Q: What does r2SCAN give for MgSc<sub>2</sub>B<sub>6</sub> (P6/mmm)?
A: The V/N is 9.9 Å³ per atom.